Calculated properties

| Compound | Symmetry | Method | Result |
|---|---|---|---|
| GaAl2AsBi2 | P3m1 | PBEsol | cell volume V 344.6 Å³; number of formula units Z 2; volume per atom 28.72 Å³ |
| VSnMnO6 | Pbcn | r2SCAN+U+rVV10 | cell volume V (Z = 8) 763.2 Å³ |
| Pd8ScSb2 | Immm | r2SCAN | cell volume V (Z = 2) 370.3 Å³; volume per atom 16.83 Å³ |
| RbCrSb | P4/nmm | r2SCAN+rVV10 | cell volume V (6 atoms) 189.4 Å³; volume per atom 31.57 Å³ |
| AlB2-type YB2 | - | rev-vdW-DF2 | cell volume V (Z = 1) 36.02 Å³; volume per atom 12.01 Å³ |
| Pb4CdTe5 | I4/m | BLYP | cell volume V (20 atoms) 740.2 Å³ |
| GaIn2 | I4/mcm | r2SCAN+rVV10 | cell volume V (Z = 4) 279.7 Å³; volume per atom 23.31 Å³ |
| AlGaPAs | P-4m2 | GFN1-xTB (tight binding) | cell volume V 177.9 Å³; number of atoms in the cell 8 |
| MgO | P4/mmm | rev-vdW-DF2 | cell volume V (2 atoms) 32.15 Å³; volume per atom 16.07 Å³ |
| zinc-blende InP | - | r2SCAN | cell volume V (8 atoms) 205.8 Å³ |
| Ga3PtBa2 | Fmmm | r2SCAN | cell volume V 1338 Å³; number of atoms in the cell 48; volume per atom 27.87 Å³ |
| AlMgCa3CO2N | R3m | HSE06 | cell volume V (hexagonal axes, 27 atoms) 361.5 Å³ |
| GaNiV4C2 | P-6m2 | PBEsol | cell volume V (8 atoms) 88.82 Å³ |
| MgTl6O4 | R3 | r2SCAN+rVV10 | cell volume V (hexagonal axes) 691.7 Å³; number of atoms in the cell 33 |
| Zr3Ti3C2N4 | Cm | r2SCAN | cell volume V (24 atoms) 266.7 Å³; volume per atom 11.11 Å³ |
| Cr2ScRb4F12 | I4_1md | HSE06 | cell volume V 1249 Å³; number of atoms in the cell 76; volume per atom 16.43 Å³ |